DFT results

Task: estimate the r2SCAN shifted to the HSE06 gap result for alpha-potassium aluminum hydride.
Answer: onset of direct absorption at 1 per μm 6.48 eV, theoretical onset above band gap 0.26 eV, onset of direct absorption at 10 per μm 6.61 eV, direct absorption at 589 nm 0.00 per μm and efficiency of an ideal solar cell 0.5 μm thick by direct absorption 0.0 %